DFT results

crystal, space group, case, functional, work function [eV]
(001)-oriented Ba3Au4In4 surface, #71, "outermost layer Au, subsurface 2 In", r2SCAN, 3.87
CoRhGe, Cmcm, (100) surface, r2SCAN, 4.62
(107)-oriented Co3Ni4 surface, #139, "outermost layer Co3Ni4, subsurface Co3Ni4", r2SCAN, 4.95
(010)-oriented NbPtGe surface, #11, 5.8 Å thick film, PBEsol, 4.68
MgTa2N3, P63/mcm, (11-20) surface, LDA, 3.73
TlFe2Cl6, P-31m, (10-11) surface, r2SCAN, 5.92
Ca4Ag2InGa, R-3m, "(11-20) surface, 7.8 Å film", r2SCAN+SOC, 3.34
(3-2-12)-oriented Nb19Ge5 surface, #147, -, r2SCAN, 3.83